DFT results

[r2SCAN+U] V5Cs2O13 (I4mm, tetragonal): cell volume = 716.0 Å³, number of formula units Z = 2, volume per atom = 17.90 Å³
[GFN1-xTB (tight binding)] AlAg8 (I4/mmm, tetragonal): conventional cell volume = 333.9 Å³, number of atoms in the cell = 18
[r2SCAN+rVV10] Ni3Pt (I4/mmm, tetragonal): unit cell volume (Z = 4) = 187.9 Å³
[MACE-MPA-0 (machine-learned potential)] SnTiHf (P-62m, hexagonal): unit cell volume (Z = 3) = 183.5 Å³
[r2SCAN meta-GGA] WY3N5 (P-43m, cubic): conventional cell volume (Z = 1) = 136.8 Å³
[r2SCAN meta-GGA] Zr2Hf (P6/mmm, hexagonal): unit cell volume (Z = 1) = 67.86 Å³, volume per atom = 22.62 Å³
[r2SCAN meta-GGA] CuRbFr2F6 (Fm-3m, cubic): unit cell volume = 780.8 Å³, number of atoms in the cell = 40
[r2SCAN+rVV10] AcSbS3 (P212121): unit cell volume (Z = 4) = 505.0 Å³